[HSE06 + spin-orbit coupling] half-Heusler BiIrHf (F-43m): σ/τ at zero doping and T = 300 K = 0.49 ×10¹⁸ per Ω m s, σ/τ at zero doping and T = 600 K = 1.3 ×10¹⁸ per Ω m s, σ/τ at zero doping and T = 900 K = 2.5 ×10¹⁸ per Ω m s
[DFT (PBEsol)] In3Sc6CdMg2 (C2/m): transverse sound velocity vt of the polycrystalline aggregate = 2.715 km/s, Debye temperature from elastic wave velocities = 322.7 K
[r2SCAN meta-GGA] Ag2IrMg3 (Cmmm): DOS at EF with SOC = 0.32 per eV per atom
[r²SCAN+rVV10] Te2Se (Pnnm): computed smallest valence-to-conduction band separation at the same k-point = 0.35 eV, computed electronic band gap Eg with SOC included = 0.16 eV
[r2SCAN meta-GGA] RuYNaH6 (F-43m): bulk modulus B0 = 71 GPa
[SCAN+rVV10] NbPdPt (I4mm): E_f = -0.71 eV per atom
[r²SCAN + spin-orbit coupling] Sn2Sb2Te5 (P-3m1) (remark: The undoped crystal's own electrons and holes change the coefficient by 10 μV/K or more up to 10¹⁸ per cm³ at 300 K, up to 10¹⁹ at 600 K and up to 10²⁰ at 900 K, and the second set's often at heavier doping and lower temperature too. Those values hang on the gap, and on giving electrons and holes the same relaxation time. r2SCAN usually makes a gap too narrow. HSE06 gives these bands a gap of 0.15 eV): Seebeck coefficient Sa of the undoped material at room temperature = 81 μV K⁻¹, Seebeck coefficient Sa of the undoped material at 600 K = 124 μV K⁻¹, intrinsic c-axis thermopower at room temperature = 298 μV K⁻¹, intrinsic c-axis thermopower at 600 K = 339 μV K⁻¹, intrinsic c-axis thermopower at 900 K = 261 μV K⁻¹
[r2SCAN meta-GGA] TiZn (Pmma): C44 = 33.6 GPa, C55 = 47.4 GPa, C66 = 74.1 GPa